DFT results

At the r²SCAN level, Hf2Sn (space group Cmmm) shows an energy above the convex hull of 60 meV atom⁻¹, a cohesive energy E_c of 5.65 eV/atom, a density of states at the Fermi level of 0.55 per eV per atom, an unrenormalized Sommerfeld coefficient γ_0 of 3.90 mJ/(mol K²), a calculated density of 12.24 g/cc and a ΔH_f (incl. SOC) of -0.325 eV/atom.
According to r²SCAN, Zn₁₇AgY (space group R3m, No. 160) has an energy above the convex hull of 34 meV atom⁻¹, a cohesive energy E_c of 1.81 eV/atom, a density of states at the Fermi level of 0.25 per eV per atom, an unrenormalized Sommerfeld coefficient γ_0 of 11.2 mJ/(mol K²) and a calculated density of 7.42 g/cc.
According to r²SCAN, Pb₃NiLa₅ (space group P6₃/mcm, No. 193) has an energy above the convex hull of 42 meV atom⁻¹, a cohesive energy E_c of 4.32 eV/atom, a density of states at the Fermi level of 0.78 per eV per atom, an unrenormalized Sommerfeld coefficient γ_0 of 16.47 mJ/(mol K²), a calculated density of 7.87 g/cc and a ΔH_f (incl. SOC) of -0.698 eV/atom.
According to r²SCAN, Rh₄La₂Sb₃Te (space group P-4m2, No. 115) has an energy above the convex hull of 83 meV atom⁻¹, a cohesive energy E_c of 4.87 eV/atom, a density of states at the Fermi level of 0.66 per eV per atom, an unrenormalized Sommerfeld coefficient γ_0 of 15.6 mJ/(mol K²), a calculated density of 8.93 g/cc and a ΔH_f (incl. SOC) of -0.910 eV/atom.
At the r2SCAN+rVV10 level, CaLa2As3 (space group P-3m1) shows an energy above the convex hull of 114 meV atom⁻¹, a cohesive energy E_c of 4.85 eV/atom, a density of states at the Fermi level of 0.90 per eV per atom, an unrenormalized Sommerfeld coefficient γ_0 of 12.72 mJ/(mol K²) and a calculated density of 5.25 g/cc.
At the r²SCAN level, Pd₇Mg₃P₂ (space group Cmmm, No. 65) shows an energy above the convex hull of 73 meV atom⁻¹, a cohesive energy E_c of 3.98 eV/atom, a density of states at the Fermi level of 0.35 per eV per atom, an unrenormalized Sommerfeld coefficient γ_0 of 10.0 mJ/(mol K²) and a calculated density of 7.47 g/cc.
According to r²SCAN, Sn₂AgGeSe₄ (space group P2/m, No. 10) has an energy above the convex hull of 59 meV atom⁻¹, a cohesive energy E_c of 3.21 eV/atom, a density of states at the Fermi level of 0.29 per eV per atom, an unrenormalized Sommerfeld coefficient γ_0 of 5.44 mJ/(mol K²), a calculated density of 6.39 g/cc and a ΔH_f (incl. SOC) of -0.285 eV/atom.
At the r²SCAN level, Ca2YZn2 (space group P4/mbm) shows an energy above the convex hull of 99 meV atom⁻¹, a cohesive energy E_c of 2.42 eV/atom, a density of states at the Fermi level of 0.77 per eV per atom, an unrenormalized Sommerfeld coefficient γ_0 of 9.10 mJ/(mol K²) and a calculated density of 3.64 g/cc.
According to r²SCAN, Au₃PdSr₄ (space group Pmm2, No. 25) has an energy above the convex hull of 4 meV atom⁻¹, a cohesive energy E_c of 3.47 eV/atom, a density of states at the Fermi level of 0.49 per eV per atom, an unrenormalized Sommerfeld coefficient γ_0 of 9.20 mJ/(mol K²), a calculated density of 7.51 g/cc and a ΔH_f (incl. SOC) of -0.772 eV/atom.
At the r²SCAN level, CaCu6Sb4 (space group P-6) shows an energy above the convex hull of 120 meV atom⁻¹, a cohesive energy E_c of 3.33 eV/atom, a density of states at the Fermi level of 0.38 per eV per atom, an unrenormalized Sommerfeld coefficient γ_0 of 9.8 mJ/(mol K²), a calculated density of 7.46 g/cc and a ΔH_f (incl. SOC) of -0.094 eV/atom.
At the r²SCAN level, SnSc (space group I4₁/amd, No. 141) shows an energy above the convex hull of 0.0 meV atom⁻¹, a cohesive energy E_c of 4.34 eV/atom, a density of states at the Fermi level of 0.27 per eV per atom, an unrenormalized Sommerfeld coefficient γ_0 of 1.28 mJ/(mol K²), a calculated density of 6.00 g/cc and a ΔH_f (incl. SOC) of -0.696 eV/atom.
According to r²SCAN, Cu₂NiSnSe₄ (copper nickel tin selenide) (space group C2, No. 5) has an energy above the convex hull of 24 meV atom⁻¹, a cohesive energy E_c of 3.56 eV/atom, a density of states at the Fermi level of 0.11 per eV per atom, an unrenormalized Sommerfeld coefficient γ_0 of 2.08 mJ/(mol K²), a calculated density of 5.79 g/cc and a ΔH_f (incl. SOC) of -0.329 eV/atom.